At the DFT-r2SCAN level, Ga₆Sc₅Zr₅ (Amm2) shows a heat of formation of -0.58 eV per atom.
At the DFT-r2SCAN level, F₂O₄TeZn₂ (P4₂/mnm) shows a heat of formation of -1.62 eV per atom.
At the DFT-PBEsol level, CaPbSn₂Te₄ (Imma) (Imma order with 46% unlike pairs) shows a heat of formation of -0.63 eV per atom.
At the r2SCAN+rVV10 level, VRuNi (P-6m2) shows a heat of formation of -0.08 eV per atom.
At the RPA@r2SCAN level, Co₃Nb₂Ru (R3̄m) shows a heat of formation of -0.10 eV per atom.
According to DFT-r2SCAN, C₃Ta₂ (R3̄m) has a heat of formation of -0.12 eV per atom.
At the rev-vdW-DF2 level, tetradymite-type Sb2Te2Se (R-3m) shows a heat of formation of -0.18 eV per atom.
According to DFT-PBEsol, Cd₈SSe₃Te₄ (Pm) has a heat of formation of -0.45 eV per atom.
According to DFT-r2SCAN, Ba2RhTaO6 (Fm-3m) has a heat of formation of -2.73 eV per atom.
According to r2SCAN+rVV10, In₃Ru (P4₂/mnm) has a heat of formation of -0.23 eV per atom.
According to DFT-PBEsol, Li₂MgSiTe₄ (I4̄2m) has a heat of formation of -0.58 eV per atom.
According to r2SCAN+rVV10, Ga2SnBi (P21/m) has a heat of formation of 0.12 eV per atom.